Calculated properties

compound & symmetry & method & remark & energy relative to the Pmmm ordering [meV atom⁻¹] \\
\hline
VZnHgGa & Amm2 & r2SCAN+rVV10 & doubtful: it includes the strain energy of another functional's geometry & 3.647 \\